With rVV10, we obtain for TiSnSe4 in C2/m, monoclinic a cell volume V (24 atoms) of 600.0 Å³.
With hybrid DFT (HSE06), we obtain for Zr6PtBi2 in P-62m, hexagonal a cell volume of 202.9 Å³, a number of formula units Z of 1 and a volume per atom of 22.54 Å³.
Calculations on LiBr in P4_2/mnm, tetragonal with optB88-vdW yield a unit cell volume of 205.3 Å³, a number of formula units Z of 4 and a volume per atom of 25.67 Å³.
With DFT (LDA), we obtain for fluorite-type NbH2 in Fm-3m a volume of the conventional unit cell of 90.74 Å³, a number of atoms in the cell of 12 and a volume per atom of 7.562 Å³.
With DFT (r2SCAN), we obtain for TaAl2Ge in I4/mmm a unit-cell volume (Z = 2) of 125.8 Å³.
With hybrid DFT (HSE06), we obtain for CaPdNiP2 in F222, orthorhombic a unit cell volume (Z = 4) of 307.4 Å³ and a volume per atom of 15.37 Å³.
Calculations on YCuAl2 in Cmcm, orthorhombic with DFT (r2SCAN) yield a volume of the unit cell (16 atoms) of 289.4 Å³.
With DFT (r2SCAN), we obtain for Cu6InSn in P4/mmm a unit cell volume (8 atoms) of 111.4 Å³.
With r2SCAN+rVV10+SOC, we obtain for C10H9BrClNO2 in P21 a unit-cell volume (Z = 2) of 496.2 Å³.
Calculations on Ni16CoSi7O32 in P1, triclinic with r2SCAN+U yield a unit cell volume of 566.2 Å³ and a number of atoms in the cell of 56.
Calculations on In3Ga3SSe5 in Cm, monoclinic with r2SCAN+D3(BJ) yield a volume of the conventional unit cell (Z = 2) of 640.3 Å³ and a volume per atom of 26.68 Å³.
Calculations on Cs2NaAlCl6 in Fm-3m, cubic with LAK yield a volume of the unit cell (Z = 4) of 1076 Å³.
Calculations on RbVBr6 in C2/m, monoclinic with DFT (PBEsol) yield a volume of the unit cell (16 atoms) of 516.3 Å³.
Calculations on Sr6CSeCl6 in P4/mmm, tetragonal with WC yield a volume of the unit cell of 407.4 Å³ and a number of atoms in the cell of 14.
Calculations on Ca3N2 in P-3m1, trigonal with PET-MAD-S 1.6 (machine-learned potential) yield a unit cell volume (Z = 1) of 86.38 Å³ and a volume per atom of 17.28 Å³.
With DFT (LDA), we obtain for Cd2ScZn in F-43m, cubic a unit cell volume of 283.9 Å³, a number of atoms in the cell of 16 and a volume per atom of 17.75 Å³.
Calculations on Cu3Mo2O9 in Pnma, orthorhombic with r2SCAN+U yield a unit-cell volume of 776.7 Å³ and a number of formula units Z of 4.
Calculations on NaLiNb2O6 in R3, rhombohedral with DFT (PBEsol) yield a unit cell volume (hexagonal axes) of 341.8 Å³, a number of atoms in the cell of 30 and a volume per atom of 11.39 Å³.
With WC, we obtain for ZnSnF6 in R-3, rhombohedral a cell volume V (hexagonal axes, Z = 3) of 314.9 Å³.
With DFT (LDA), we obtain for ZrGa12 in Fm-3m a conventional cell volume (Z = 4) of 1118 Å³.
Calculations on Ge2Sc2Te5 in P-3m1, trigonal with DFT (LDA) yield a cell volume V of 244.1 Å³ and a number of formula units Z of 1.
Calculations on CBr3F3Ge in C2/m, monoclinic with PET-OMat-S+D3(BJ) (machine-learned potential) yield a unit cell volume (Z = 4) of 793.7 Å³ and a volume per atom of 24.80 Å³.
With DFT (LDA), we obtain for beta-HgS in F-43m a unit cell volume (8 atoms) of 198.3 Å³.
Calculations on MgCd in Fd-3m, cubic with DFT (PBE) yield a volume of the conventional unit cell of 340.3 Å³, a number of formula units Z of 8 and a volume per atom of 21.27 Å³.